Simulation summary

r2SCAN gives Mg4Pt2Au (space group No. 166) (remark: metallic, and in good metals electrons carry most of the heat) a bulk over shear modulus of 2.51, a longitudinal sound speed of 3.97 km/s, a transverse sound speed of 2.03 km/s, a mean sound speed of 2.27 km/s, a Debye temperature of 259 K and a minimum lattice thermal conductivity of 0.65 W/(m K).
r2SCAN+U gives La4Co3FeO12 (space group No. 2) a bulk over shear modulus of 2.26, a longitudinal sound speed of 6.35 km/s, a transverse sound speed of 3.35 km/s, a mean sound speed of 3.75 km/s, a Debye temperature of 494 K and a minimum lattice thermal conductivity of 1.4 W/(m K).
r2SCAN+U predicts that SrCo2O4 (space group No. 11) has a bulk over shear modulus of 1.93, a longitudinal sound speed of 7.03 km/s, a transverse sound speed of 3.89 km/s, a mean sound speed of 4.33 km/s, a Debye temperature of 579 K and a minimum lattice thermal conductivity of 1.7 W/(m K).
r2SCAN predicts that BaRh4S8 (space group No. 12) has a bulk over shear modulus of 1.93, a longitudinal sound speed of 5.68 km/s, a transverse sound speed of 3.15 km/s, a mean sound speed of 3.51 km/s, a Debye temperature of 396 K and a minimum lattice thermal conductivity of 0.96 W/(m K).